First-principles data

YZn3Ga2 (Immm); r2SCAN; interband ε2 at 3 eV: 19; interband ε2 at 5 eV: 6.2
SnTe (P6_3/mmc); r2SCAN+rVV10; spectral extent of optical hyperbolicity: 0.00 eV; average interband ε₂ between 800 and 2500 nm: 10
Sc8P3NSe4 (R-3m); r2SCAN; CIE 1976 lightness: 61; CIELAB a*: -1; CIELAB yellow-blue coordinate b*: -2; C*ab: 2
Ba3NiRu2O9 (P63/mmc); r2SCAN+U and PBEsol+U; highest polar LO phonon frequency: 708 1/cm